With r²SCAN, we obtain for ScZr₂Zn (P4mm, tetragonal) a unit cell volume of 84.84 Å³, a number of formula units Z of 1 and a volume per atom of 21.21 Å³.

Calculations on PtNi₆ (C2/m, monoclinic) with LDA yield a volume of the conventional unit cell of 151.6 Å³ and a number of atoms in the cell of 14.

With r²SCAN, we obtain for CoNi₂Cu (P4/mmm, tetragonal) a unit-cell volume of 43.05 Å³, a number of formula units Z of 1 and a volume per atom of 10.76 Å³.

With MACE-MPA-0 (machine-learned potential), we obtain for RhTaO4 (P2/c) a volume of the conventional unit cell of 137.4 Å³ and a number of formula units Z of 2.

Calculations on ZrPdGe (P-6m2) with PBEsol yield a volume of the unit cell of 50.47 Å³ and a number of formula units Z of 1.

Calculations on Fe2AlVO6 (Pna21) with r²SCAN+U yield a volume of the unit cell of 413.2 Å³ and a number of formula units Z of 4.

Calculations on Ti3Ta2C4 (C2/m) with PBEsol yield a conventional cell volume (18 atoms) of 205.4 Å³.

With WC, we obtain for PbHfO3 (P4mm) a cell volume (Z = 1) of 70.94 Å³.